DFT results

RhTa (R-3m); r²SCAN; ρ: 14.87 g cm⁻³; mean NN distance: 2.778 angstrom; a-axis lattice constant: 2.862 angstrom; lattice parameter c: 13.40 angstrom; minimum pair distance r_min around Rh sites: 2.778 angstrom
Ag7Al2 (P-3m1); r²SCAN; maximum ρλ over the transport axes: 10.8 ×10⁻¹⁶ Ω m²
InN4PZn2 (Pmn21), temp. 600 K; r²SCAN; 50% quantile of the κL-weighted phonon frequency distribution for a 100 nm grain size: 79 1/cm; 90% quantile of the κL-weighted phonon frequency distribution for a 100 nm grain size: 153 1/cm
4H-zinc(II) sulfide; an optimally tuned hybrid with spin-orbit coupling; computed band gap: 4.11 eV [measured: band gap 3.85 eV (4H)]
Se4Ta3 (C2/m); r²SCAN (remark: metallic, and in good metals electrons carry most of the heat); B/G: 1.63; speed of sound (longitudinal): 4.20 km s⁻¹; transverse sound velocity: 2.44 km s⁻¹; average acoustic velocity: 2.70 km s⁻¹; Debye characteristic temperature: 297 K; theoretical minimum κL: 0.69 W m⁻¹ K⁻¹
O as an interstitial at the interface of Er3Si5(11-21) on Si(001), 1.69×10¹⁴ per cm²; HSE06 (remark: a coarse k-mesh; an idealized interface; the same calculation in r2SCAN failed its lab check); change in n-type Schottky barrier height (doped − undoped): -0.31 eV
BaSe4Tm2 (Pnma); r2SCAN+rVV10 (remark: 4f levels left out); E above hull: 0.0 meV atom⁻¹; ρ: 6.77 g cm⁻³
Pd2RhY6 (Immm); r²SCAN; real part of the dielectric constant at a wavelength of 633 nm: -1.7; ε2 at 633 nm: 21